Task: estimate the r2SCAN+rVV10 result for Rb(NH3)2Se in C2/c.
Answer: number of electrons in occupied 4p states per Se atom 4.7 and barycentre of the filled part of the Se 4p band referenced to the Fermi energy -2.12 eV

Task: estimate the r²SCAN result for Al$_{4}$Cu$_{4}$Mg$_{7}$Se$_{16}$Tl in P2, No. 3.
Answer: magnetic moment per atom 0.00 μB per atom

Q: What does GGA-PBEsol give for Ca4Pd4ZnHg in C2/m?
A: The mean density of states in a window of roughly ±0.2 eV centred on E$_{F}$ is 0.417 states/eV per atom.

Q: What does r²SCAN give for CoMn$_{3}$ in P4/mmm, No. 123?
A: The N(E$_{F}$) is 0.38 per eV per atom.

Task: estimate the DD-RSH-CAM result for the point defect $\mathrm{Cu_{Y}}$ in CuS$_{2}$Y in Pnma, No. 62 (remark: further charges may be stable).
Answer: (−/2−) level relative to the valence band maximum 1.61 eV and (−/2−) level's depth below the conduction band minimum 1.49 eV

Q: What does r2SCAN+U give for FLiNaNiO$_{4}$P in P2$_{1}$/c, No. 14?
A: The effective density of states for holes at T = 300 K is 1.5e+20 per cm³, the splitting between the top valence band and the next same-spin band is 0.00 eV and the energy spacing ΔE between the α- and β-spin valence-band tops is 0.29 eV.

Q: What does HSE give for BrCsF$_{6}$ in R$\bar{3}$m, No. 166?
A: The calculated direct band gap is 5.338 eV and the median photon energy hν for optical transitions is 9.482 eV.

Task: estimate the r2SCAN+rVV10 result for Cd3TeS2 in Fdd2.
Answer: G-modulus 15.2 GPa, modulus of elasticity 41.8 GPa, Poisson's ratio (μ) 0.37, ρ$_{calc}$ 5.25 g/cm^3, K 54.6 GPa and universal anisotropy 1.3

Q: What does r²SCAN give for Au$_{5}$Cr in Cmmm, No. 65?
A: The N(E$_{F}$) is 0.25 per eV per atom.

Task: estimate the HISS+SOC result for CsHg$_{2}$Li$_{2}$RbTe$_{4}$ in Cmm2, No. 35 (remark: doubtful: it includes the strain energy of another functional's geometry).
Answer: excess enthalpy over a mechanical mixture of Cmme CsLiHgTe$_{2}$ and Cmme RbLiHgTe$_{2}$ 1.096 meV atom⁻¹

Q: What does r²SCAN give for BrF$_{3}$K$_{2}$Pd in Amm2, No. 38?
A: The formation energy per atom is -2.12 eV per atom.

Q: What does r2SCAN+rVV10 give for CeMgS$_{3}$Tl in Pnma, No. 62?
A: The magnetic moment per atom is 0.17 μB per atom.

Q: What does r2SCAN+rVV10 give for I$\bar{4}$ Cu$_{2}$ZnSnS$_{4}$(100) with an I4/mcm W$_{2}$B(001) overlayer?
A: The shortest nearest-neighbor distance across the interface is 2.47 Å and the interfacial dipole energy is 0.41 eV.

Task: estimate the r2SCAN + spin-orbit coupling result for hole-type charge carriers in La$_{2}$N$_{4}$W in Fddd, No. 70.
Answer: S (900 K, doping 1e+18 cm⁻³) 814 μV K⁻¹, S (900 K, doping 1e+19 cm⁻³) 616 μV K⁻¹, S (900 K, doping 1e+20 cm⁻³) 418 μV K⁻¹ and S (900 K, doping 1e+21 cm⁻³) 224 μV K⁻¹

Q: What does r²SCAN give for Si$_{6}$Ti$_{2}$W in C222, No. 21?
A: The abs. cross section per particle volume (small sphere in water, 400–700 nm) is 8.1 μm²/μm³ and the abs. cross section per particle volume (small sphere in water, 700–1350 nm) is 5.3 μm²/μm³.

Q: What does r²SCAN give for Nd$_{2}$NiO$_{4}$ in I4/mmm, No. 139?
A: The antiferromagnetic ordering temperature in the absence of 4f moments is 278 K, the magnetic ordering temperature in the mean-field approximation with 4f moments omitted is 624 K, the Curie–Weiss temperature excluding 4f moments is -560 K, the magnon bandwidth is 187 meV and the speed of the fastest magnons is 77 km s⁻¹.